Computed values

According to PBEsol on HSE06 bands + spin-orbit coupling, hole carriers in ordered In0.25Al0.75P in P-43m has a charge-carrier drift mobility μ at a temperature of 300 K of 92 cm² V⁻¹ s⁻¹, a weighted carrier mobility at 300 K of 180 cm² V⁻¹ s⁻¹, a diffusivity D (T = 300 K) of 2.4 cm²/s, a momentum scattering time (300 K) of 39 fs, a percent of resistivity from LA and TA phonons (rounded to the nearest 5%) of 25 and a conductivity mass (300 K) of 0.75 m0.
According to PBEsol on HSE06 bands, hole carriers in β-Si3N4 (remark: The power factor isn't converged with the carriers' mesh of wavevectors) has a charge-carrier drift mobility μ at a temperature of 300 K of 130 cm² V⁻¹ s⁻¹, a weighted carrier mobility at 300 K of 270 cm² V⁻¹ s⁻¹, a diffusivity D (T = 300 K) of 3.4 cm²/s, a momentum scattering time (300 K) of 75 fs, a percent of resistivity from LA and TA phonons (rounded to the nearest 5%) of 5 and a conductivity mass (300 K) of 1.0 m0.